Calculated properties

r2SCAN+rVV10 gives Ba4Pb3 (No. 220) a net magnetisation of 0.00 μB per formula unit. r2SCAN+U predicts that F32Ni3Y8Zn (No. 12) (remark: the magnetic order is undecided) has a net magnetisation of 2.00 μB per formula unit. DFT (r2SCAN) predicts that CK3NaO3SSe (No. 143) has a net magnetisation of 0.00 μB per formula unit. hybrid DFT (HSE06) gives GaO6V3 (No. 146) (remark: another spin order may be lower) a net magnetisation of 6.0 μB per formula unit. r2SCAN+rVV10 gives Cl8Li2NpPb (No. 2) a net magnetisation of 3.0 μB per formula unit. SCAN predicts that CoCu2Ni (No. 99) (remark: another spin order may be lower) has a net magnetisation of 2.44 μB per formula unit. DFT (r2SCAN) gives sodium hexafluorophosphate (No. 225) a net magnetisation of 0.00 μB per formula unit. DFT (r2SCAN) predicts that AsO4Rh (No. 109) has a net magnetisation of 0.00 μB per formula unit. r2SCAN+U+rVV10 predicts that Br7Mn2Rb3 (No. 139) has a net magnetisation of 0.00 μB per formula unit. DFT (r2SCAN) gives mu-Nb6Co7 (R-3m) (remark: other calculations of this phase find no net moment) a net magnetisation of 8.07 μB per formula unit. v2-sregTM predicts that Co4FeIn5 (No. 123) (remark: other calculations of this phase find no net moment) has a net magnetisation of 4.37 μB per formula unit. DFT (r2SCAN) predicts that HfTe (P-6m2) has a net magnetisation of 0.00 μB per formula unit.